Calculated properties

Formula & Space group & Functional & Result \\
\hline
Ba1 Bi3 Zn1 & Pmn2_1 & r²SCAN+rVV10 & bulk resistivity times mean free path along the axis where the product is largest 41.0 ×10⁻¹⁶ Ω m² \\
Ca3 Ga4 Ru4 & I-43m & r²SCAN & reflectivity at 450 nm 38 %; reflectivity at 550 nm 51 %; reflectivity at 633 nm 60 %; reflectivity at 650 nm 62 % \\